Computed values

At the r2SCAN level, He_{i} in WNiP8 in P-31c shows an E_bind (single He interstitial) of -2.60 eV, a relaxation volume Ω_rel of an interstitial helium atom of 6.7 Å3 and a change in total magnetization of the cell upon insertion of one He atom of 0.00 Bohr magnetons.